Computed values

formula & space group & theory & result \\
\hline
Ca$_3$Al$_2$GaSi$_2$TaO$_{14}$ & #5 & DFT-HSE06 & cell volume 556.2 Å³; number of formula units Z 2 \\
OsW$_2$Te$_4$ & #12 & r2SCAN+rVV10 & cell volume 306.6 Å³; number of atoms in the cell 14 \\